compound & symmetry & functional & result \\
\hline
La2Cu3Ga4Al & P-4m2 & r2SCAN meta-GGA & mean Bader basin volume (La) 22.1 Å³; mean Bader basin volume (Cu) 17.0 Å³; mean Bader basin volume (Ga) 20.0 Å³; mean Bader basin volume (Al) 12.1 Å³ \\
tetragonal Al1 Co1 Ga1 O4 & P4$_1$22, No. 91 & r2SCAN+U & mean Bader basin volume (Co) 8.6 Å³; mean Bader basin volume (Ga) 6.7 Å³; mean Bader basin volume (Al) 3.8 Å³; mean Bader basin volume (O) 12.5 Å³ \\
orthorhombic Ga1 Hf4 Zn3 & Pmmm, No. 47 & r2SCAN meta-GGA & mean Bader basin volume (Hf) 16.6 Å³; mean Bader basin volume (Zn) 18.4 Å³; mean Bader basin volume (Ga) 20.7 Å³ \\
hexagonal Ni2 Te1 Y2 & P$\bar{6}$m2, No. 187 & r2SCAN meta-GGA & mean Bader basin volume (Y) 16.2 Å³; mean Bader basin volume (Ni) 19.6 Å³; mean Bader basin volume (Te) 39.2 Å³ \\
Tl & P63/mmc & r2SCAN meta-GGA & mean Bader basin volume (Tl) 30.1 Å³ \\
rhombohedral Al4 Fe1 Pt2 & R$\bar{3}$m, No. 166 & r2SCAN meta-GGA & mean Bader basin volume (Fe) 13.9 Å³; mean Bader basin volume (Pt) 33.2 Å³; mean Bader basin volume (Al) 6.1 Å³ \\
tetragonal K4 O12 Pu3 Tl1 & I4/m, No. 87 & r2SCAN+U & mean Bader basin volume (K) 19.1 Å³; mean Bader basin volume (Tl) 23.9 Å³; mean Bader basin volume (Pu) 13.9 Å³; mean Bader basin volume (O) 15.4 Å³ \\
tetragonal Ni1 Pt4 V5 & P4/mmm, No. 123 & r2SCAN meta-GGA & mean Bader basin volume (V) 10.0 Å³; mean Bader basin volume (Ni) 14.3 Å³; mean Bader basin volume (Pt) 18.4 Å³ \\
cubic Co2 Si1 Zn1 & Fm$\bar{3}$m, No. 225 & r2SCAN meta-GGA & mean Bader basin volume (Co) 11.1 Å³; mean Bader basin volume (Zn) 9.6 Å³; mean Bader basin volume (Si) 11.4 Å³ \\
orthorhombic Mg2 Rh3 V1 & Cmmm, No. 65 & r2SCAN meta-GGA & mean Bader basin volume (Mg) 5.1 Å³; mean Bader basin volume (V) 9.4 Å³; mean Bader basin volume (Rh) 22.0 Å³ \\
Sr2Rh3Bi4 & Fmmm & r2SCAN+rVV10 & mean Bader basin volume (Sr) 19.9 Å³; mean Bader basin volume (Rh) 21.6 Å³; mean Bader basin volume (Bi) 30.7 Å³ \\
tetragonal Lu1 Si1 Ti1 & P4/nmm, No. 129 & r2SCAN meta-GGA & mean Bader basin volume (Lu) 16.3 Å³; mean Bader basin volume (Ti) 13.4 Å³; mean Bader basin volume (Si) 28.7 Å³ \\
tetragonal Fe1 La1 Ni1 Si2 & I$\bar{4}$m2, No. 119 & r2SCAN meta-GGA & mean Bader basin volume (La) 20.2 Å³; mean Bader basin volume (Fe) 13.7 Å³; mean Bader basin volume (Ni) 14.4 Å³; mean Bader basin volume (Si) 17.5 Å³ \\
hexagonal Cr1 Mg6 N5 & P6$_3$/mcm, No. 193 & r2SCAN meta-GGA & mean Bader basin volume (Mg) 5.4 Å³; mean Bader basin volume (Cr) 17.5 Å³; mean Bader basin volume (N) 19.6 Å³ \\
BiCuSnSe3 & P21/m & r2SCAN+rVV10 & mean Bader basin volume (Bi) 23.1 Å³; mean Bader basin volume (Cu) 13.0 Å³; mean Bader basin volume (Sn) 23.7 Å³; mean Bader basin volume (Se) 30.4 Å³ \\
orthorhombic Ge3 Ir1 La4 & Pmm2, No. 25 & r2SCAN meta-GGA & mean Bader basin volume (La) 24.6 Å³; mean Bader basin volume (Ir) 29.6 Å³; mean Bader basin volume (Ge) 27.5 Å³ \\
orthorhombic Ag1 Au4 Ga1 & Imma, No. 74 & r2SCAN meta-GGA & mean Bader basin volume (Ag) 16.0 Å³; mean Bader basin volume (Au) 19.1 Å³; mean Bader basin volume (Ga) 12.7 Å³ \\
GeSb4Se4 & P-3m1 & r2SCAN+rVV10 & mean Bader basin volume (Ge) 18.4 Å³; mean Bader basin volume (Sb) 27.6 Å³; mean Bader basin volume (Se) 28.9 Å³ \\
tetragonal Ga4 In1 Pd3 Sr2 & P$\bar{4}$m2, No. 115 & r2SCAN meta-GGA & mean Bader basin volume (Sr) 18.8 Å³; mean Bader basin volume (Pd) 24.3 Å³; mean Bader basin volume (In) 23.1 Å³; mean Bader basin volume (Ga) 18.8 Å³ \\
monoclinic Au1 B1 S2 & C2/c, No. 15 & r2SCAN+rVV10 & mean Bader basin volume (Au) 27.5 Å³; mean Bader basin volume (B) 3.8 Å³; mean Bader basin volume (S) 25.4 Å³ \\
CaGdAl3O7 & P21 & r2SCAN meta-GGA & mean Bader basin volume (Ca) 12.7 Å³; mean Bader basin volume (Gd) 14.7 Å³; mean Bader basin volume (Al) 3.4 Å³; mean Bader basin volume (O) 16.1 Å³ \\
rhombohedral Li1 Np3 O12 Rb2 & R$\bar{3}$m, No. 166 & r2SCAN meta-GGA & mean Bader basin volume (Rb) 31.2 Å³; mean Bader basin volume (Li) 3.0 Å³; mean Bader basin volume (Np) 13.4 Å³; mean Bader basin volume (O) 16.6 Å³ \\
K6CdBr8 & Fm-3m & r2SCAN+rVV10 & mean Bader basin volume (K) 21.9 Å³; mean Bader basin volume (Cd) 17.5 Å³; mean Bader basin volume (Br) 43.5 Å³ \\
triclinic C$_{12}$H$_8$FN$_2$O$_2$V & P$\bar{1}$, No. 2 & r2SCAN+rVV10 & mean Bader basin volume (N) 12.4 Å³; mean Bader basin volume (H) 6.1 Å³; mean Bader basin volume (V) 6.8 Å³; mean Bader basin volume (C) 9.8 Å³; mean Bader basin volume (O) 17.4 Å³; mean Bader basin volume (F) 15.9 Å³ \\
Mg3Cu2Zn & P4/mmm & r2SCAN meta-GGA & mean Bader basin volume (Mg) 6.0 Å³; mean Bader basin volume (Cu) 25.2 Å³; mean Bader basin volume (Zn) 26.7 Å³ \\
monoclinic Ba5 Fe4 La2 O15 Sr1 & Cc, No. 9 & r2SCAN+U & mean Bader basin volume (Ba) 23.7 Å³; mean Bader basin volume (Sr) 15.6 Å³; mean Bader basin volume (La) 17.5 Å³; mean Bader basin volume (Fe) 9.2 Å³; mean Bader basin volume (O) 14.8 Å³ \\
monoclinic O6 Se1 Sr3 & P2$_1$/c, No. 14 & r2SCAN meta-GGA & mean Bader basin volume (Sr) 16.3 Å³; mean Bader basin volume (Se) 6.3 Å³; mean Bader basin volume (O) 13.8 Å³ \\
rhombohedral Bi2 O6 Sc1 Sr1 & R3, No. 146 & r2SCAN meta-GGA & mean Bader basin volume (Sr) 16.8 Å³; mean Bader basin volume (Bi) 17.7 Å³; mean Bader basin volume (Sc) 8.9 Å³; mean Bader basin volume (O) 15.1 Å³ \\
Ba4Pd2O & I4/mmm & r2SCAN meta-GGA & mean Bader basin volume (Ba) 29.9 Å³; mean Bader basin volume (Pd) 44.5 Å³; mean Bader basin volume (O) 15.8 Å³ \\
tetragonal BaTiO3 & P4mm & r2SCAN meta-GGA & mean Bader basin volume (Ba) 20.5 Å³; mean Bader basin volume (Ti) 7.1 Å³; mean Bader basin volume (O) 12.4 Å³ \\
Au3Bi & R-3m & r2SCAN meta-GGA & mean Bader basin volume (Au) 19.8 Å³; mean Bader basin volume (Bi) 25.1 Å³ \\
Y4Te3Se2S2 & C2/m & r2SCAN+rVV10 & mean Bader basin volume (Y) 15.3 Å³; mean Bader basin volume (Te) 42.7 Å³; mean Bader basin volume (Se) 32.8 Å³; mean Bader basin volume (S) 29.6 Å³ \\